{"compound": "monoclinic Ti4Ta2C5", "space_group": "C2/m, No. 12", "method": "HSE06", "remark": "doubtful: it includes the strain energy of another functional's geometry", "energy of formation [eV/atom]": -1.00}
{"compound": "Ba8AsN4", "space_group": "C2/m", "method": "r2SCAN+rVV10", "energy of formation [eV/atom]": -0.77}
{"compound": "Ca2YAl3Hf2O12", "space_group": "I41/acd", "method": "r2SCAN", "energy of formation [eV/atom]": -3.59}
{"compound": "tetragonal AlTa3N6", "space_group": "P-4m2, No. 115", "method": "r2SCAN", "energy of formation [eV/atom]": -1.03}
{"compound": "D019 ZrNi3", "method": "r2SCAN", "energy of formation [eV/atom]": -0.44}
{"compound": "tetragonal Ni6SiSb", "space_group": "P4/mmm, No. 123", "method": "BLYP", "energy of formation [eV/atom]": -0.08}
{"compound": "trigonal Y3P2Te", "space_group": "P-3m1, No. 164", "method": "r2SCAN", "energy of formation [eV/atom]": -1.85}
{"compound": "tetragonal TaNbMoRh", "space_group": "P4mm, No. 99", "method": "r2SCAN", "energy of formation [eV/atom]": -0.32}